## TiAlCo2 (P4/mmm)
MVS results
remark: another spin order may be lower
net moment per formula unit: 1.00 μB

## CoLa₂C (Pmmn)
DFT-r2SCAN results
net moment per formula unit: 0.00 μB

## KH₄F₅ (I4̄2m)
r²SCAN+rVV10 results
net moment per formula unit: 0.00 μB

## Sn₃PtS₈ (P2/m)
HSE06+D3 results
net moment per formula unit: 0.00 μB

## HgAgSBr (P4/mmm)
r²SCAN+rVV10 results
net moment per formula unit: 0.00 μB

## CuAg₂Co₂ (C2/m)
HSE12s results
remark: another spin order may be lower
net moment per formula unit: 4.34 μB

## SrB₄O₇ (Pmn2₁)
r²SCAN+rVV10 results
net moment per formula unit: 0.00 μB

## Sn₃CdAu (R3̄m)
DFT-PBEsol results
net moment per formula unit: 0.00 μB

## Sn₂SeS (Pmn2₁)
rev-vdW-DF2 results
net moment per formula unit: 0.00 μB

## Ca₃BaTe₄ (R3̄m)
r²SCAN+rVV10 results
net moment per formula unit: 0.00 μB

## Fe₂Gd (F4̄3m)
MS-B86bl results
remark: another spin order may be lower
net moment per formula unit: 3.80 μB

## ZrCe₄O₁₀ (R3̄m)
r²SCAN+rVV10 results
net moment per formula unit: 0.00 μB

## Pd₃V (Pm3̄m)
optB88-vdW results
remark: other calculations of this phase find no net moment
net moment per formula unit: 1.27 μB

## tetragonal Fe2B (I4/mcm)
DFT (LDA) results
net moment per formula unit: 2.82 μB

## RuGaO₄ (Cmmm)
DFT-r2SCAN results
net moment per formula unit: 0.00 μB

## Hf₂CS₂ (P3̄m1)
DFT-r2SCAN results
net moment per formula unit: 0.00 μB